When SiSeS (space group Ima2) is calculated with DFT (r2SCAN), the NLO coefficient d_powder is 1.57 pm/V, the largest second-harmonic generation d coefficient for all-parallel polarisations is 3.04 pm/V and the Miller coefficient is 0.043 pm/V. When Hf2TiPt4Sb4 (space group I-42m) is calculated with DFT (r2SCAN), the NLO coefficient d_powder is 123 pm/V, the largest second-harmonic generation d coefficient for all-parallel polarisations is 168 pm/V and the Miller coefficient is 0.034 pm/V. We ran DFT (r2SCAN) on barium tetragermanate-type BaO9Si4 (space group P321) and found that its NLO coefficient d_powder is 0.30 pm/V, its largest second-harmonic generation d coefficient for all-parallel polarisations is 0.44 pm/V and its Miller coefficient is 0.047 pm/V. When AgAl3As2Te2 (space group P-4m2) is calculated with DFT (r2SCAN), the NLO coefficient d_powder is 19.2 pm/V, the largest second-harmonic generation d coefficient for all-parallel polarisations is 26.3 pm/V and the Miller coefficient is 0.056 pm/V. We ran DFT (r2SCAN) on HfO7Si2Sn (space group C2) and found that its NLO coefficient d_powder is 2.10 pm/V, its largest second-harmonic generation d coefficient for all-parallel polarisations is 3.91 pm/V and its Miller coefficient is 0.093 pm/V. When Zn4B6O12Te (space group I-43m) is calculated with DFT (r2SCAN), the NLO coefficient d_powder is 0.77 pm/V, the largest second-harmonic generation d coefficient for all-parallel polarisations is 1.06 pm/V, the refractive index (RI) is 1.872 and the Miller coefficient is 0.049 pm/V. When AlNbO6Ti (space group P42nm) is calculated with DFT (r2SCAN), the NLO coefficient d_powder is 2.33 pm/V, the largest second-harmonic generation d coefficient for all-parallel polarisations is 4.48 pm/V and the Miller coefficient is 0.024 pm/V. We ran DFT (r2SCAN) on GeS4Sr3 (space group Pmn21) and found that its NLO coefficient d_powder is 7.51 pm/V, its largest second-harmonic generation d coefficient for all-parallel polarisations is 13.8 pm/V and its Miller coefficient is 0.101 pm/V.